Co2ZnSi (Fm-3m) was studied in PBEsol+DMFT at 600 K with a fixed double counting, where its magnetic-ion share of the DMFT DOS at the gap edge where that share is smaller (0 if gapless or if a wide band sets the gap) equals 0.00 %.

Within r2SCAN+rVV10, Hg<sub>2</sub>OI (C2/c) (absolute temperature 300 K) is found to have a median group speed of heat-carrying modes in the direction of poorest heat conduction of 0.66 km s⁻¹ and a median relaxation time τ of the heat carriers in the most thermally resistive direction of 6.7 ps.